{"compound": "F-43m BeS(111)B on R-3 CrI3(0001)", "method": "r2SCAN+rVV10 with HSE06 band edges", "valence offset (film less substrate) [eV]": 0.0156, "conduction offset (film less substrate) [eV]": 2.62}
{"compound": "In2SrP2", "space_group": "P6_3/mmc", "system": "p-type carriers", "method": "HSE06 + spin-orbit coupling", "Seebeck coefficient at 600 K (doping 1e+18 per cm³) [μV/K]": 424, "Seebeck coefficient at 600 K (doping 1e+19 per cm³) [μV/K]": 232, "Seebeck coefficient at 600 K (doping 1e+20 per cm³) [μV/K]": 83}
{"compound": "FeSbS", "space_group": "P2_1/c", "system": "sulfur vacancy", "method": "r2SCAN with HSE06 band edges", "transition level above valence band (+1/0) [eV]": 0.63, "transition level below conduction band (+1/0) [eV]": 0.68, "transition level above valence band (0/-1) [eV]": 0.75, "transition level below conduction band (0/-1) [eV]": 0.56, "transition level above valence band (-1/-2) [eV]": 1.14, "transition level below conduction band (-1/-2) [eV]": 0.17}
{"compound": "AlLa2Ca", "space_group": "P4/mmm", "method": "r2SCAN meta-GGA", "interband ε2 (3 eV)": 8.9, "interband ε2 (5 eV)": 3.5}